Simulation summary

When tetragonal tantalum phosphide (No. 109) is calculated with vdW-DF2, the conventional cell volume (8 atoms) is 135.8 Å³.